Calculated properties

According to DFT (r2SCAN), Co76P17Zr7 glass (remark: a learned potential made the glass; this method failed its lab check) has a vibrational thermal conductivity at 300 K of 0.81 W/(m K).
According to DFT (r2SCAN), amorphous Fe66Co23P11 (remark: a learned potential made the glass; some cells are partly ordered; this method failed its lab check) has a vibrational thermal conductivity at 300 K of 0.96 W/(m K).
According to DFT (r2SCAN), Fe68B25Sc7 glass (remark: a learned potential made the glass; this method failed its lab check) has a vibrational thermal conductivity at 300 K of 0.87 W/(m K).